| formula | space group | method | result |
|---|---|---|---|
| HfRhSn | #216 | r2SCAN | interband ε2 (3 eV) 25; interband ε2 (5 eV) 13 |
| Sr3InAlSn2 | Imm2 | r2SCAN | elastic constant (C44) 18.5 GPa; elastic constant (C55) 26.3 GPa; elastic constant (C66) 29.4 GPa |